CaMgZnAl (F-43m), at 1.5 GPa
functional: MS-B86bl
volume per atom: 21 Å^3/atom

CsMnScCl6 (P312, no. 149)
functional: r²SCAN+U+rVV10
magnetization M: 0.6 μ_B/atom

C31H41ClCuN5O (P1, no. 1)
functional: HSE
theoretical band gap: 3.1 eV

In3GaSe2S2 (R3m), +2% biaxial strain in the (0001) plane
functional: PET-OMat-S+D3(BJ) (machine-learned potential)
wavenumber of the lowest-lying optical phonon at the Brillouin zone centre (negative if imaginary): 21.63 cm^-1

SrCuZnGe2 (P4/nmm)
functional: GGA-PBEsol
wavenumber of the lowest-lying optical phonon at the Brillouin zone centre (negative if imaginary): 37.94 cm^-1

Fe14CoGe (Cmmm, no. 65)
functional: r²SCAN with spin–orbit coupling
mL(Co) with spins along the c direction: 0.067 μ_B
orbital moment μL of Co for spins parallel to the a axis: 0.065 μ_B

Be2MnCl6 (C2/c, no. 15)
functional: r²SCAN+U
hole mass along an axis tilted 29° from [101]: 9.9 m_0
b-axis hole mass mh,b: 10 m_0
hole mass along an axis tilted 14° from [10−1]: 13 m_0

Mg2VN3(100) (Cmc21, no. 36)
functional: r²SCAN+rVV10
surface IP: 4.4 eV

HfZrPd3 (C2/m, no. 12)
functional: r²SCAN
CIELAB lightness: 69
CIELAB red-green coordinate a*: 4
CIE b*: -1
chroma (C*ab): 4

Li2SnGeBr6 (R3, no. 146)
functional: r²SCAN with spin–orbit coupling
valence-band spin splitting: 16 meV
valence-band linear Rashba/Dresselhaus spin-splitting coefficient: 0.28 eV Å
conduction-band spin splitting: 81 meV

K2YbMgBi2 (P-4m2, no. 115)
functional: r²SCAN+rVV10
shortest Mg–Bi bond length: 3.09 angstrom
shortest Yb–Bi bond length: 3.09 angstrom
shortest K–Bi bond length: 3.64 angstrom

ilmenite-type cadmium metagermanate
functional: r²SCAN
maximum polar LO phonon wavenumber: 688 cm^-1